r2SCAN+D3(BJ) predicts that zinc-blende boron arsenide has a cell volume V (8 atoms) of 108.3 Å³.
rev-vdW-DF2 gives RbKAgRhH<sub>6</sub> (space group P3m1) a cell volume V of 155.5 Å³, a number of atoms in the cell of 10 and a volume per atom of 15.55 Å³.
vdW-DF-cx gives TiMo3Te8 (space group P-6m2) a cell volume V of 301.8 Å³ and a number of atoms in the cell of 12.
r2SCAN predicts that TiNb<sub>7</sub>B<sub>8</sub>S<sub>8</sub> (space group R3m) has a cell volume V (hexagonal axes) of 1042 Å³ and a number of atoms in the cell of 72.
PBE gives GeSn<sub>4</sub>C (space group Imm2) a cell volume V of 323.4 Å³ and a number of formula units Z of 2.
PBEsol gives RuAlO4 (space group P21/c) a cell volume V (12 atoms) of 115.9 Å³ and a volume per atom of 9.659 Å³.
PET-MAD-S 1.6+D3(BJ) (machine-learned potential) predicts that cubic cesium lead fluoride has a cell volume V of 111.5 Å³ and a number of atoms in the cell of 5.
r2SCAN predicts that Hf2C (space group R-3m) has a cell volume V (hexagonal axes) of 147.1 Å³, a number of atoms in the cell of 9 and a volume per atom of 16.34 Å³.